DFT results

## monoclinic Zn2Si2As3P in C2, V(As), 4c site at fractional coordinates (0.25, 0.76, 0.26), growth optimized for forming this defect
r2SCAN with HSE06 band edges results
formation energy with the Fermi level at midgap: 2.36 eV

## trigonal VW2 in P-3m1
PET-OMat-S (machine-learned potential) results
remark: without LO-TO splitting
ω_max(Γ): 261 1/cm

## orthorhombic Cu3P4S3I3 in Pnma
DD-r2SCANH with r2SCAN's spin-orbit coupling results
calculated bandgap energy: 2.7 eV

## cubic Ba2AmOsO6 in Fm-3m, 189Os Mössbauer spectrum
r²SCAN results
Os isomer shift relative to a ¹⁸⁹Ir source: 0.12 mm/s

## tetragonal Na2VPN4 in I-4
r²SCAN results
per-atom electron population of the occupied V(3d) states: 3.2
normalized first moment of the occupied V 3d projected density of states about the VBM: -3.23 eV
per-atom electron population of the occupied P(3p) states: 1.1
normalized first moment of the occupied P 3p projected density of states about the VBM: -5.13 eV
per-atom electron population of the occupied N(2p) states: 4.3
normalized first moment of the occupied N 2p projected density of states about the VBM: -2.66 eV

## monoclinic Ti2Ta2Nb2C3 in C2/m, -0.75% strain applied along the [100] axis
TASK results
DOS within ~0.2 eV of EF: 0.401 states/eV per atom

## tetragonal RuSn2 in I4/mcm, W(Sn), 6.25% W doping
GGA-PBEsol results
DOS within ~0.4 eV of EF: 0.602 states/eV per atom

## triclinic BaCu2GeSeS3 in P1, electron carriers
r2SCAN + spin-orbit coupling results
remark: The undoped crystal's own electrons and holes change the coefficient by 10 μV/K or more up to 10¹⁸ per cm³ at 900 K, and the second set's often at heavier doping and lower temperature too. Those values hang on the gap, and on giving electrons and holes the same relaxation time. r2SCAN usually makes a gap too narrow. HSE06 gives these bands a gap of 1.60 eV
max. power factor/τ (T = 300 K): 2.8 ×10¹⁰ W/(m K² s)
max. power factor/τ (T = 600 K): 7.5 ×10¹⁰ W/(m K² s)
max. power factor/τ (T = 900 K): 13 ×10¹⁰ W/(m K² s)

## monoclinic MgMn5Se6 in C2/m
r²SCAN results
E above hull: 39 meV/atom
E_coh per atom: 3.74 eV/atom
theoretical density: 5.33 g cm⁻³

## triclinic CuMgTeSe3O10 in P-1
r2SCAN+U+rVV10 results
theoretical density: 4.75 g cm⁻³
decomposition energy ΔEd (compound minus competing phases): 23 meV/atom

## monoclinic Li2TeO3 in C2/c, at 300 kelvin
r2SCAN+rVV10 results
cutoff frequency for 50% of the phonon heat transport in 100 nm grains: 70 1/cm
cutoff frequency for 90% of the phonon heat transport in 100 nm grains: 290 1/cm

## tetragonal TaRh5Zn4 in P4/mmm
r²SCAN results
mean Ta Bader volume: 12.2 Å3
mean Rh Bader volume: 16.7 Å3
mean Zn Bader volume: 10.9 Å3

## orthorhombic Eu2SnS4 in Pbam
r2SCAN+rVV10 results
abs(m_spin) on Eu (SOC): 6.63 μB

## tetragonal RuZnSn4 in I4/mcm
r²SCAN results
calculated SOC-corrected band gap: 0.00 eV

## Tl2UI4Br2 in C2/m
HSE results
calculated Eg^dir: 2.52 eV

## monoclinic NaLaMgWO6 in C2/m, hole carriers
r2SCAN + spin-orbit coupling results
S at carrier concentration 1e+18 cm⁻³ and T = 900 K: 853 μV/K
S at carrier concentration 1e+19 cm⁻³ and T = 900 K: 654 μV/K
S at carrier concentration 1e+20 cm⁻³ and T = 900 K: 456 μV/K
S at carrier concentration 1e+21 cm⁻³ and T = 900 K: 261 μV/K